According to PBEsol, Mn<sub>3</sub>Fe<sub>2</sub>NiAl<sub>6</sub> in Cmmm has a unit cell volume (24 atoms) of 288.1 Å³.
According to PET-OMat-S (machine-learned potential), V<sub>3</sub>Mo<sub>2</sub> in Fmmm has a unit cell volume (Z = 4) of 285.6 Å³.
According to r2SCAN+SOC, ZnInGaSnN<sub>4</sub> in Pm has a unit-cell volume of 107.8 Å³ and a number of formula units Z of 1.
According to r2SCAN+rVV10, Ag<sub>2</sub>In<sub>2</sub>GeSe<sub>6</sub> in Cc has a unit-cell volume (Z = 4) of 1150 Å³.